Simulation summary

At the r²SCAN+rVV10 level, BaSnTe2 (space group P21/c) shows an rms displacement of Te along the a axis at 298 K of 0.138 Å, a root-mean-square displacement of tellurium atoms along b at 298 K of 0.146 Å and a root mean square atomic displacement (Te, ∥ c, 298 K) of 0.142 Å. At the HSE06 + SOC level, electrons in zinc-blende CdS (space group F-43m) shows a thermoelectric power at 300 K and a carrier density of 1e+18 cm⁻³ of -269 uV/K, a thermoelectric power at 300 K and a carrier density of 1e+19 cm⁻³ of -104 uV/K and a thermoelectric power at 300 K and a carrier density of 1e+20 cm⁻³ of -27 uV/K. According to r2SCAN meta-GGA, strontium zinc oxide (Sr₄ZnO₅) (space group Pca2₁) has a calculated density of 5.08 g cm⁻³, a decomposition energy (negative if stable) of 26 meV per atom and a cohesive energy of the solid of 4.97 eV/atom. According to r2SCAN meta-GGA, a self-localized electron in zincblende boron phosphide (space group F-43m) (remark: no self-trapped carrier was found) has an energy gain of the trapped state over the delocalized state of 0.00 eV. At the GW (G₀W₀@r²SCAN) level, HfPb₂GeO₈ (space group Cmm2) shows a theoretical direct band gap of 1.228 eV. According to r2SCAN meta-GGA, bismuth copper iron oxide (BiCu₃Fe₄O₁₂) (space group R-3) has a theoretical energy gap of 0.14 eV. At the r2SCAN meta-GGA level, ScW2Mo8 (space group C2/m) shows an unscreened intraband plasma energy of 5.42 eV, a smallest eigenvalue of the unscreened plasma frequency tensor of 4.77 eV, a lowest volume plasmon energy E_p of 11.02 eV, a negative of the ratio of the real to the imaginary part of the permittivity at 633 nm of 0.05, an α_s (opaque sample) of 34 % and a fraction of daylight transmitted by a 10-nm-thick film of 14 %. According to HSE06 hybrid DFT, HfTi₂Fe intermetallic (space group Immm) has a frequency of the lowest Γ-point optical mode (negative values denote imaginary frequencies) of 96.81 1/cm. At the B1WC level, aluminum substituting for indium (Al_{In}) in Ag₄InBi intermetallic (space group F-43m) (site fraction 1/4) (remark: doubtful) shows a theoretical largest E_g near the Fermi energy of 0.388 eV and a theoretical energy separation between the highest filled and lowest empty states of 0.388 eV. At the TASK level, Pb₂ZnSeTe₂ (space group I-4m2) shows a reciprocal of the direction-averaged inverse hole effective mass of 0.613 m_e. At the GAM level, FeCoNi₂ intermetallic (space group P4/mmm) shows a DOS near E_F (about ±0.4 eV) of 0.860 states/eV per atom, a degree of spin polarisation around E_F of -69.10 % and a maximum site-projected spin moment of 2.999 Bohr magnetons. At the r²SCAN+rVV10 level, PtV2S6 (space group C2/m) shows a theoretical E_g^SOC of 0.00 eV. At the HSE06 hybrid DFT level, Ca₃BiCuTi₃O₁₂ (space group P1) shows a theoretical energy gap of 1.97 eV. At the r2SCAN meta-GGA level, the (0 0 1) surface of Pd₂AuCu₂ intermetallic (space group C2/m) (8.6-Å-thick slab) shows a work function Φ of 4.61 eV. At the r²SCAN+U level, Na₂CoGeO₄ (space group Pmn2₁) shows a shear modulus μ of 16.1 GPa, a modulus of elasticity in tension of 45.2 GPa, a ν of 0.41, a calculated density of 3.77 g cm⁻³, a bulk modulus −V(∂P/∂V) of 79.1 GPa and an A_U of 16. According to r2SCAN meta-GGA, Au₃SbS₃ (space group R3c) has an energy above the ground-state hull of 3 meV per atom, a cohesive energy of the solid of 3.27 eV/atom, a calculated density of 8.38 g cm⁻³ and a ΔH_f (incl. SOC) of -0.158 eV/atom.